Computed values

Formula, Space group, Method, Minimum direct G0W0 band gap (HSE06 starting point) [eV], Eg^dir − Eg (HSE06+G0W0) [eV]
HgNa2SiO4, Pc, G₀W₀@HSE06, 4.62, 0.07